Computed values

Crystal & Symmetry & Method & Result \\
\hline
Ba$_{2}$Ge$_{2}$Te$_{5}$ & No. 33 & HSE06 hybrid DFT & average volume per atom 35.1 Å³/atom \\
HfSnPtS6 & P312 & TASK & computed energy band gap 1.96 eV \\